compound & symmetry & functional & result \\
\hline
NiScBC & P4/nmm, tetragonal & GGA-PBEsol & crystal density 5.04 g/cm3; decomposition energy ΔE$_{d}$ (compound minus competing phases) 9 meV per atom; DOS at the Fermi level 0.20 per eV per atom \\
ZnZrHf$_{2}$N & Cmcm, orthorhombic & r²SCAN & imaginary part of the dielectric constant due to interband transitions at 3 eV 11; imaginary part of the dielectric constant due to interband transitions at 5 eV 7.4 \\
Ti8Bi2Sb & C2/m & r²SCAN & DOS at the Fermi level 0.44 per eV per atom \\
Bi$_{2}$Tl & P6/mmm, hexagonal & GGA-PBEsol & volume 31 Å³/atom \\